- a-Nb-La-Ti-O (cation ratio Nb:La:Ti = 39:37:24): r²SCAN+rVV10 (remark: a learned potential made the glass; this method failed its lab check; its conductivities tend to be low) Allen-Feldman thermal conductivity at 300 K 0.765 W/(m K), thermal diffusivity at 300 K 0.337 mm²/s
- SmCuGa3 [I4mm]: r2SCAN interband ε2 (3 eV) 18, interband ε2 (5 eV) 8.3
- La3Ni2Zn2 [C2/m]: r2SCAN electrons per atom (filled shells, Zn 3d) 9.9, band centre from the Fermi level (filled shells, Zn 3d) -7.33 eV
- CuBaAs [#194], holes: r²SCAN with spin–orbit coupling (remark: The undoped crystal's own electrons and holes change the coefficient by 10 μV/K or more up to 10²⁰ per cm³ at 300 K, up to 10²⁰ at 600 K and up to 10²⁰ at 900 K, and the second set's often at heavier doping and lower temperature too. Those values, of which some even have their sign reversed, hang on the overlap, and on giving electrons and holes the same relaxation time. r2SCAN can close a real gap. HSE06 gives these bands a gap of 0.10 eV) Seebeck coefficient at 900 K (doping 1e+19 per cm³) 10 μV/K, Seebeck coefficient at 900 K (doping 1e+20 per cm³) 31 μV/K, Seebeck coefficient at 900 K (doping 1e+21 per cm³) 69 μV/K
- AlIn3Na4S8 [#166]: r2SCAN mean Bader basin volume (Na) 9.2 Å³, mean Bader basin volume (In) 14.8 Å³, mean Bader basin volume (Al) 5.2 Å³, mean Bader basin volume (S) 29.7 Å³
- AlGaO3 [#33]: r2SCAN highest phonon frequency 852 cm-1, highest longitudinal phonon frequency at gamma 852 cm-1, mean phonon frequency 438 cm-1, Debye temperature of the mean phonon frequency 841 K, widest phonon gap 0 cm-1, zero point energy 81.5 meV/atom
- Rh5Sc4Y [#123]: r2SCAN plasma frequency 4.35 eV, rms Fermi velocity 6.06 ×10⁵ m/s, resistivity times mean free path 17.0 ×10⁻¹⁶ Ω m², lowest plasma frequency 4.19 eV, highest plasma frequency 4.65 eV, resistivity times mean free path along best axis 14.0 ×10⁻¹⁶ Ω m²
- PdNiSi2(10-1) [#11], NiPd termination above Si: r2SCAN work function 4.72 eV